formula	space group	system	theory	remark	result
trigonal TiWCrC3	P3m1, #156	same cell size and shape as TiWTaC3	SevenNet-l3i5 (machine-learned potential)	without LO-TO splitting	top zone-centre optical mode 637 cm^-1
hexagonal Ti3Ni3Rh	P6_3/m, #176	-	DFT (r2SCAN)	-	E_form -0.46 eV/atom
Rh8GeSb2	Immm	-	DFT (r2SCAN)	-	dNN(Rh–Ge) 2.55 Å; smallest rhodium–rhodium separation d_min 2.63 Å; dNN(Rh–Sb) 2.71 Å
Mg0.756Zn0.244Se	F-43m	random alloy	hybrid DFT (HSE06)	-	theoretical band gap in the presence of spin-orbit coupling 3.18 eV; theoretical band-gap bowing 0.43 eV
hexagonal SrHgSi	P6_3/mmc, #194	-	DFT (PBEsol)	-	average volume per atom 25.4 Å³ per atom
fluorite calcium difluoride	-	Ca_i	r2SCAN with HSE06 band edges	-	number of unpaired electrons in the +2 charge state 0.00; number of unpaired electrons in the +1 charge state 1; number of unpaired electrons in the 0 charge state 2
tetragonal CsRb2TiF7	P4/mbm, #127	-	r2SCAN shifted to the HSE06 gap	-	long-wavelength refractive index 1.51; high-frequency dielectric constant 2.29; 589 nm refractive index 1.53; long-wavelength birefringence 0.009; 589 nm birefringence 0.010; Vd 64
kagome-staircase nickel orthovanadate	-	(010)-oriented surface, terminated by half a plane of NiO2 over NiVO2	r2SCAN+U	-	height of occupied surface states above the valence-band maximum (VBM) 0.37 eV; depth of empty surface states below the conduction band minimum 0.14 eV; directionally averaged tensile surface stress 1.0 N/m
CsYZnTe3	Cmcm	(100) surface	r2SCAN+rVV10	a learned potential puts a cut that couldn't be used 0.06 J/m² lower	surface semilocal ionization energy 3.75 eV; surface semilocal EA 2.14 eV
hexagonal FeNi6Zn2	P-62m, #189	-	DFT (r2SCAN)	-	ε1 at 633 nm -7.7; imaginary part of the dielectric function at 633 nm 23
orthorhombic PuTeBr	Cmcm, #63	-	r2SCAN+rVV10	-	magnitude of the Pu spin magnetic moment with spin-orbit coupling 4.63 μB
Fe2CoNi2	R-3m	(10-11) surface, 6.4 Å film	DFT (PBEsol)	-	D(E) averaged from about 0.2 eV below to about 0.2 eV above EF 1.171 states/eV per atom; spin polarization around the Fermi energy -68.68 %; maximum site-projected spin moment 2.851 μB
cubic Li4SiSb3	Im-3m, #229	-	DFT (r2SCAN)	-	optical transmission window width above the lowest-energy plasmon 0.07 eV; width of the energy window where the principal components of Re ε differ in sign 0.00 eV; chroma in the L*a*b* color space 1; L* 98; a* (redness/greenness) 0.00; b* 1
cubic Ti3InN (100) grown on cubic AlAs (110)	-	-	r2SCAN+rVV10	-	shortest interatomic distance across the interface 2.11 Å; dipole potential step across the interface -1.02 eV
monoclinic Cu2AlSe2S	Cc, #9	-	DFT (r2SCAN)	-	mean energy of the filled sulfur 3p states measured from the Fermi level -3.83 eV
cubic nickel orthotitanate	Fd-3m, #227	(110)-oriented surface, terminated by half a plane of NiO2 over NiTiO2	r2SCAN+U	-	surface relaxation Δz of the outer Ni atoms (relative to the slab center, outward positive) -0.42 Å; surface relaxation Δz of the outer O atoms (relative to the slab center, outward positive) -0.43 Å